Simulation summary

PET-OMat, harmonic, at constant volume, on a structure that the potential relaxed and DFT didn't gives ZnNi2GeO5 [P21/m] a MLIP harmonic CV(298 K) of 175.5 J/(mol K). PET-MAD, harmonic, at constant volume, on a structure that the potential relaxed and DFT didn't predicts that monoclinic YSbSe4 [C2/m, No. 12] has a MLIP harmonic CV(298 K) of 144.0 J/(mol K). a learned potential, harmonic, at constant volume, on a structure that the potential relaxed and DFT didn't gives hexagonal KNbSi3O9 [P-6c2, No. 188] a MLIP harmonic CV(298 K) of 227 J/(mol K). PET-OMat, harmonic, at constant volume, on a structure that the potential relaxed and DFT didn't gives tetragonal Zn2CoF6 [P4_2/mnm, No. 136] a MLIP harmonic CV(298 K) of 197.1 J/(mol K). PET-MAD, harmonic, at constant volume, on a structure that the potential relaxed and DFT didn't predicts that MgSi3 [P21/m] has a MLIP harmonic CV(298 K) of 83.2 J/(mol K). a learned potential, harmonic, at constant volume, without any electrons' part, on a structure that the potential relaxed and DFT didn't predicts that monoclinic Na6Cu3Ti2GeO12 [C2/m, No. 12] has a MLIP harmonic CV(298 K) of 473 J/(mol K). PET-MAD, harmonic, at constant volume, on a structure that the potential relaxed and DFT didn't predicts that orthorhombic Hf2GeN4 [Pmma, No. 51] has a MLIP harmonic CV(298 K) of 126.7 J/(mol K). PET-MAD, harmonic, at constant volume, on a structure that the potential relaxed and DFT didn't predicts that monoclinic LuGa3O6 [P2/m, No. 10] has a MLIP harmonic CV(298 K) of 190 J/(mol K). a learned potential, harmonic, at constant volume, without any electrons' part, on a structure that the potential relaxed and DFT didn't predicts that Na3AlF6 [R3] has a MLIP harmonic CV(298 K) of 206 J/(mol K). As measured, Na3AlF6 (cryolite, P21/c) has a heat capacity of 222 J/(mol K) (289 to 328 K, mean over range). a learned potential, harmonic, at constant volume, without any electrons' part, on a structure that the potential relaxed and DFT didn't predicts that Sr7Mg4Cd13As16 [P3m1] (element: Mg) has a MLIP harmonic CV(298 K) of 960 J/(mol K). a learned potential, harmonic, at constant volume, without any electrons' part, on a structure that the potential relaxed and DFT didn't gives La32CTe23 [I-4] (element: C) a MLIP harmonic CV(298 K) of 1361 J/(mol K). a learned potential, harmonic, at constant volume, without any electrons' part, on a structure that the potential relaxed and DFT didn't predicts that rhombohedral MgSnO3 [R3c, No. 161] has a MLIP harmonic CV(298 K) of 91.0 J/(mol K).